First-principles data

## SbCuTe2 (space group P2_1/m, monoclinic)
DFT (r2SCAN) results
mean distance between the antimony site and the 9 closest atoms: 3.327 Å